DFT results

When Ti4GaSb (P4/mcc) is calculated with r2SCAN, the volume is 17.9 Å³ per atom.
When Tl2PtBrCl5 (I4mm) is calculated with HSE06, the calculated least direct gap is 2.43 eV, the calculated band gap with spin-orbit coupling is 2.30 eV and the calculated least direct gap with spin-orbit coupling is 2.39 eV.